ZnSnBi2 (I-42d) by LDA → lowest optical phonon frequency at Γ (imaginary shown as negative) 29.39 1/cm
SnTi2HfC4 (P3m1) by GGA-PBEsol → lowest optical phonon frequency at Γ (imaginary shown as negative) 72.93 1/cm
CuCo3 (I4/mmm) by r²SCAN → lowest optical phonon frequency at Γ (imaginary shown as negative) 175.9 1/cm
Sn5GeSi3C (Cm) by PET-MAD-S 1.6 (machine-learned potential) → lowest optical phonon frequency at Γ (imaginary shown as negative) 51.97 1/cm
CsRb2Ir3S6 (Cm) by GGA-PBEsol → lowest optical phonon frequency at Γ (imaginary shown as negative) 73.21 1/cm
SnAgTi6 (P-6m2) by PET-OMat-S (machine-learned potential) → lowest optical phonon frequency at Γ (imaginary shown as negative) 112.5 1/cm
Sn2AgYS4 (P2/m), uniaxial ε_[001] = +2%, ε⊥ = 0 by GGA-PBEsol → lowest optical phonon frequency at Γ (imaginary shown as negative) -41.37 1/cm
Ba2Ag (I4/mcm), on the lattice of Ca2Ag by PET-OMat-S (machine-learned potential) → lowest optical phonon frequency at Γ (imaginary shown as negative) -45.70 1/cm
ZnIrBa2N (P4/mmm), ε_[110] = -1%, uniaxial by r²SCAN → lowest optical phonon frequency at Γ (imaginary shown as negative) 28.88 1/cm
BaHOBr (P63mc) by SG4 → lowest optical phonon frequency at Γ (imaginary shown as negative) 18.83 1/cm, mean electronic dielectric constant ε∞ 3.077, long-wavelength refractive index n∞ averaged over polarisation directions 1.754, extraordinary minus ordinary refractive index 0.003
Ca3MgO4 (P-43m), in the MgCd3O4 lattice by GGA-PBEsol → lowest optical phonon frequency at Γ (imaginary shown as negative) 147.3 1/cm
V2C (R-3m) by GAM → lowest optical phonon frequency at Γ (imaginary shown as negative) 233.3 1/cm
MgMo2Rh3 (P4/mmm) by SevenNet-l3i5 (machine-learned potential) → lowest optical phonon frequency at Γ (imaginary shown as negative) 75.73 1/cm
MoNb (Pm-3m), uniaxial ε_[110] = -3%, ε⊥ = 0 by PET-OMAD-S (machine-learned potential) → lowest optical phonon frequency at Γ (imaginary shown as negative) 256.6 1/cm
Ba3MgO (Pm-3m), +2% biaxial strain in the (001) plane by SOGGA → lowest optical phonon frequency at Γ (imaginary shown as negative) -46.90 1/cm
ordered Hf1.5Zr0.5Sn (P-4m2), (001) biaxial strain, ε = -1.5% by r²SCAN → lowest optical phonon frequency at Γ (imaginary shown as negative) 64.88 1/cm